Simulation summary

r2SCAN+rVV10 gives non-crystalline silicon yttrium lanthanum oxide (Si₀.₅₃Y₀.₃La₀.₁₇O₁.₇₆₅) (remark: a learned potential made the glass) a constant-volume specific heat (harmonic approximation, 500 K) of 0.621 J g⁻¹ K⁻¹ and a constant-volume specific heat (harmonic approximation, 600 K) of 0.650 J g⁻¹ K⁻¹. r2SCAN gives a-Fe-B (23 at.% B, balance Fe) (remark: a learned potential made the glass) a constant-volume specific heat (harmonic approximation, 100 K) of 0.231 J g⁻¹ K⁻¹, a constant-volume specific heat (harmonic approximation, 150 K) of 0.334 J g⁻¹ K⁻¹, a constant-volume specific heat (harmonic approximation, 200 K) of 0.397 J g⁻¹ K⁻¹, a constant-volume specific heat (harmonic approximation, 250 K) of 0.437 J g⁻¹ K⁻¹, a constant-volume specific heat (harmonic approximation, 300 K) of 0.464 J g⁻¹ K⁻¹ and a constant-volume specific heat (harmonic approximation, 400 K) of 0.496 J g⁻¹ K⁻¹. r2SCAN+rVV10 predicts that amorphous Ge30As5Se65 (remark: a learned potential made the glass) has a constant-volume specific heat (harmonic approximation, 500 K) of 0.317 J g⁻¹ K⁻¹ and a constant-volume specific heat (harmonic approximation, 600 K) of 0.319 J g⁻¹ K⁻¹.